[r2SCAN, for the best-conducting or the mean polarisation] Cs4Tl2O in No. 166 (remark: above a zero of ε1 at 0.35 eV that is too damped to count): lowest plasmon energy for the most conductive or the average polarisation = 4.97 eV
[r2SCAN, for the best-conducting or the mean polarisation] SrHf2N3 in No. 164: lowest plasmon energy for the most conductive or the average polarisation = 1.92 eV